According to DFT-r2SCAN, YRhP [P213, No. 198] has an electronic density of states at the Fermi level N(E_F) of 0.20 per eV per atom.
According to DFT-r2SCAN, the PrHo3S6(30-1) surface [P21/m, No. 11] (S-terminated, with 2 S beneath, from the bulk band edges) (remark: 4f levels left out) has an E_vac − E_CBM of 5.0 eV.
At the r2SCAN with HSE06 band edges level, hydrogen at an interstitial site in titanite (calcium titanosilicate) [C2/c, No. 15] (optimal growth conditions for forming the defect) (remark: further charges may be stable) shows a formation energy at the VBM for charge state +1 of -2.53 eV, a formation energy at the VBM for charge state 0 of 1.36 eV and a formation energy at the VBM for charge state -1 of 6.74 eV.
At the a model fitted to full electron-phonon transport (PBEsol, on bands fitted to HSE06's, with spin-orbit coupling) level, RbRhTe2 [P-3m1] shows an optimized power factor S²σ for electron doping (directional mean, model calibrated on full matrix elements) of 73 μW/(cm K²).